crystal & space group & case & functional & result \\
\hline
intermetallic Hf₂TaRu & No. 123 & (110) face, d_slab = 11.3 Å & rVV10 & D(E) averaged from about 0.2 eV below to about 0.2 eV above EF 0.942 states/eV per atom \\
Er2Zn(SO4)2(TeO3)2 & P-1 & - & r2SCAN & highest LO frequency of the IR-active modes 1229 cm-1 \\
ytterbium gallium carbide (Yb₃GaC) & No. 221 & - & r2SCAN & Js 0.24 T; DOS spin polarization at EF -75 % \\
iron gallium selenide (FeGa₂Se₄) & No. 164 & (0001) face & r2SCAN+rVV10 & valence band maximum below the vacuum level 4.54 eV \\
tantalum ruthenium germanide (TaRu₃Ge₂) & No. 123 & +1.6% strain applied along the [001] axis & HSEsol & frequency of the lowest Γ-point optical mode (negative values denote imaginary frequencies) 67.16 cm-1 \\
Cu2Sb-type MnAlGe & P4/nmm & neutral Al vacancy, Al-rich & r2SCAN & formation energy before relaxation 1.61 eV; change in total magnetic moment -0.1 Bohr magnetons \\
Sr₂MnO₃F & No. 129 & - & r2SCAN+U & CBM effective mass 1.30 m_e \\
ordered Hg₀.₂₅Zn₀.₇₅Te & No. 31 & hydrogen interstitial (Hᵢ), in the growth regime where the defect forms most readily & r2SCAN+rVV10 with HSE06 band edges & formation energy at the VBM for charge state +1 1.34 eV; formation energy at the VBM for charge state 0 2.63 eV; formation energy at the VBM for charge state -1 2.97 eV \\
ZnCoC₄N₄Se₄ & No. 82 & - & MACE-MPA-0 (machine-learned potential) & elastic stiffness c44 6.59 GPa; VRH Poisson's ratio 0.225; polycrystalline longitudinal sound velocity 2.002 km/s; vt (polycrystal) 1.193 km/s; Debye temperature from elastic constants 137.4 K \\
zinc cobalt tantalum oxide (Zn₂CoTa₂O₈) & No. 15 & - & HSE06 & calculated minimum vertical gap between the valence and conduction bands 4.38 eV; calculated band gap including spin-orbit coupling 4.18 eV \\
Sr2ZnP2 & Cmc21 & La on Sr's site, site 4a at 0 0.03 0 & HSE06 & ε(+/0) − Ev 1.52 eV; Ec − ε(+/0) 0.02 eV \\
Sc₂SO₅ & No. 1 & pressurized to 5 GPa & MACE-MPA-0 (machine-learned potential) & average volume per atom 12.0 Å3/atom \\